Within PBEsol, Sn₃Si₄C₅Ge₂ (space group No. 8) is found to have a unit cell volume (28 atoms) of 422.0 Å³ and a volume per atom of 15.07 Å³.
Within r²SCAN+D3, NaNH₂ (space group No. 5) is found to have a unit cell volume (Z = 2) of 77.68 Å³.
ScRhPtIn (space group I-4m2) was studied in r2SCAN, where its unit cell volume equals 134.5 Å³ and its number of formula units Z equals 2.
RbAu₅ (space group No. 191) was studied in r2SCAN, where its unit cell volume equals 131.8 Å³ and its number of formula units Z equals 1.
Within r2SCAN, CsRbCa₂Sb₂ (space group No. 99) is found to have a unit cell volume of 254.9 Å³ and a number of atoms in the cell of 6.
delafossite RhPdO₂ was studied in MACE-MPA-0 (machine-learned potential), where its unit cell volume (hexagonal axes, Z = 3) equals 151.2 Å³.
Zr3Ru4In (space group Im-3m) was studied in r2SCAN, where its unit cell volume equals 270.9 Å³, its number of atoms in the cell equals 16 and its volume per atom equals 16.93 Å³.
Within PET-OMat-S+D3(BJ) (machine-learned potential), GaBr₂ (space group No. 12) is found to have a unit cell volume of 391.0 Å³, a number of atoms in the cell of 12 and a volume per atom of 32.59 Å³.
Sr₂SnTiO₆ (space group No. 25) was studied in PBE, where its unit cell volume equals 131.8 Å³ and its number of atoms in the cell equals 10.
Within PBEsol, Zr₂MoN₃ (space group No. 164) is found to have a unit cell volume of 66.29 Å³, a number of formula units Z of 1 and a volume per atom of 11.05 Å³.
CaScCuTe3 (space group P21/m) was studied in PBEsol, where its unit cell volume (Z = 2) equals 313.3 Å³.
Pb₂ScBiSn₂O₉ (space group No. 65) was studied in r2SCAN, where its unit cell volume (Z = 2) equals 406.5 Å³.